First-principles data

amorphous iron-niobium-boron (63 at.% Fe, 13 at.% Nb and 24 at.% B) was studied in r²SCAN (remark: a learned potential made the glass), where its volumetric mass density equals 7.46 g/cm³.
BaCdSbF (P4/nmm) was studied in r2SCAN+rVV10, where its crystal density equals 6.36 g/cm³, its energy above the lowest-energy combination of other phases equals -37 meV per atom and its cohesion energy equals 3.86 eV per atom.
orthorhombic CuMgGaTe3 (C222_1) was studied in r2SCAN+rVV10, where its crystal density equals 5.17 g/cm³, its energy above the lowest-energy combination of other phases equals 31 meV per atom and its cohesion energy equals 3.27 eV per atom.
Within r²SCAN, GeC (R3m) is found to have a crystal density of 5.902 g/cm³, a mean nearest-neighbour distance of 1.977 Å, an a of 3.227 Å, a c-axis length of 55.46 Å and a mean distance d_avg of the 4 nearest atoms from the Ge site of 1.978 Å.
Within r²SCAN, InAlO (P21/c) is found to have a crystal density of 5.49 g/cm³, an energy above the lowest-energy combination of other phases of 91 meV per atom, a cohesion energy of 4.69 eV per atom and a DOS at E_F of 0.19 per eV per atom.
Ba2NiZn2P3 (P63/mmc) was studied in r²SCAN, where its crystal density equals 5.24 g/cm³, its energy above the lowest-energy combination of other phases equals 97 meV per atom, its cohesion energy equals 3.54 eV per atom and its DOS at E_F equals 0.32 per eV per atom.
non-crystalline Al19.2Si16Sc2.4Ti2.4O42N18 was studied in a learned potential, where its density (d) equals 2.912 g/cm³, its atomic density equals 82.987 atoms/nm³ and its mean coordination number (CN) of cations equals 4.300.
Within rev-vdW-DF2, monoclinic hafnium tritelluride (HfTe3) (P2_1/m) is found to have a crystal density of 8.10 g/cm³, an energy above the lowest-energy combination of other phases of -6 meV per atom and a DOS at E_F of 0.33 per eV per atom.
Within r²SCAN, orthorhombic NbWMo (Fmm2) is found to have a crystal density of 12.58 g/cm³, an energy above the lowest-energy combination of other phases of 47 meV per atom, a cohesion energy of 6.73 eV per atom and a DOS at E_F of 0.48 per eV per atom.
Within r²SCAN, tetragonal V2NbSi2 (P4/mbm) is found to have a crystal density of 5.963 g/cm³, a mean nearest-neighbour distance of 2.462 Å, an a of 6.582 Å, a c-axis length of 3.226 Å and a mean distance d_avg of the 6 nearest atoms from the V site of 2.528 Å.
Within HSE06+D3, rhombohedral C3H12AlN (R3m) is found to have a crystal density of 0.930 g/cm³, a mean nearest-neighbour distance of 1.233 Å, an a of 9.171 Å, a c-axis length of 6.551 Å and a mean distance d_avg of the 3 nearest atoms from the Al site of 1.601 Å.
Within r²SCAN, Ga3N2 (P-3m1) is found to have a crystal density of 6.04 g/cm³, an energy above the lowest-energy combination of other phases of 186 meV per atom, a cohesion energy of 3.96 eV per atom and a DOS at E_F of 0.06 per eV per atom.
non-crystalline Ta21.9Ge6Ga2.1O70 was studied in r2SCAN+rVV10 (remark: a learned potential made the glass), where its mass per unit volume equals 6.481 g/cm³, its modulus of elasticity in tension equals 74.579 GPa, its cation coordination number (mean) equals 5.156, its mean bond length equals 1.911 Å and its per-atom formation energy equals -2.723 eV per atom.
amorphous iron-cobalt-zirconium (51 at.% Fe, 34 at.% Co and 15 at.% Zr) was studied in r²SCAN (remark: a learned potential made the glass), where its volumetric mass density equals 7.84 g/cm³.
Hf3HgB5 (P-3m1) was studied in r²SCAN, where its crystal density equals 12.40 g/cm³, its energy above the lowest-energy combination of other phases equals 3 meV per atom, its cohesion energy equals 6.51 eV per atom and its DOS at E_F equals 0.10 per eV per atom.
Within r2SCAN+rVV10, non-crystalline Al34.4Zr4.7O60.9 (remark: a learned potential made the glass) is found to have a mass per unit volume of 3.556 g/cm³, a modulus of elasticity in tension of 161.791 GPa, a cation coordination number (mean) of 4.879, a mean bond length of 1.865 Å and a per-atom formation energy of -3.291 eV per atom.
tetragonal HgTaO3 (P-4c2) was studied in r²SCAN, where its crystal density equals 9.42 g/cm³, its energy above the lowest-energy combination of other phases equals -43 meV per atom and its cohesion energy equals 5.70 eV per atom.
orthorhombic V2RuPt (Pmmm) (superlattice, 2/2 stacking) was studied in r²SCAN, where its crystal density equals 11.96 g/cm³, its mean nearest-neighbour distance equals 2.618 Å, its a equals 2.744 Å, its lattice parameter b equals 3.681 Å, its c-axis length equals 10.94 Å and its avg. distance from Pt to its 12 NNs equals 2.723 Å.
Within r2SCAN+rVV10, amorphous Si80Mg20 oxynitride with 80% N (remark: a learned potential made the glass) is found to have a mass per unit volume of 2.959 g/cm³, a modulus of elasticity in tension of 204.778 GPa, a cation coordination number (mean) of 4.144, a mean bond length of 1.817 Å and a per-atom formation energy of -1.461 eV per atom.
Within HSE, rhombohedral BaMg3C4N8 (R-3m) is found to have a crystal density of 2.959 g/cm³, a mean nearest-neighbour distance of 1.507 Å, an a of 7.118 Å, a c-axis length of 14.21 Å, an avg. distance from Mg to its 6 NNs of 2.287 Å and an avg. distance from Ba to its 6 NNs of 2.634 Å.
Within r2SCAN+rVV10, monoclinic Bi2ZrSnS6 (P2_1/m) is found to have a crystal density of 5.39 g/cm³, an energy above the lowest-energy combination of other phases of 20 meV per atom and a cohesion energy of 4.16 eV per atom.
Within r²SCAN, trigonal Gd2UO6 (P-3m1) is found to have a crystal density of 9.09 g/cm³, an energy above the lowest-energy combination of other phases of 10 meV per atom and a cohesion energy of 7.06 eV per atom.
orthorhombic Sr23Hf4OsO32 (Cmmm) was studied in r²SCAN, where its crystal density equals 5.52 g/cm³ and its cohesion energy equals 5.78 eV per atom.
alpha-copper(II) diphosphate (C2/c) was studied in r2SCAN+rVV10, where its crystal density equals 4.15 g/cm³, its energy above the lowest-energy combination of other phases equals -20 meV per atom and its cohesion energy equals 5.06 eV per atom. In the lab, Cu2P2O7 (C2/c) shows a density of 4.15 g/cm³.